cubic mercury telluride in #216 by optB88-vdW => conventional cell volume 280.7 Å³, number of atoms in the cell 8
Hf2MoIn in Fm-3m by r2SCAN => conventional cell volume 315.2 Å³, number of formula units Z 4